At the DFT-r2SCAN level, W/Y site exchange in rhombohedral WY6O12 (R-3, no. 148) (charge: 0) shows an antisite pair formation energy (nearby sites) of 2.01 eV. According to DFT-r2SCAN, Al/Ru site exchange in TiSi2-type Al2Ru (charge: 0) has an antisite pair formation energy (nearby sites) of 4.55 eV.